Calculated properties

Calculations on Cs2TlSb (010) (P21/m) (7.1 Å film) with r2SCAN yield a surface energy of 0.24 J m-2.
Calculations on CsCl-type OsAl (111) with r²SCAN+rVV10 yield a surface energy of 3.01 J m-2.
With LAK, we obtain for the (100) surface of SrGaAlS4 (P4/nbm) (11.0 Å film) (remark: doubtful: it includes the strain energy of another functional's geometry) a surface energy of 0.33 J m-2.
Calculations on MgAg6Al2 (211) (Immm) with r2SCAN yield a surface energy of 1.03 J m-2.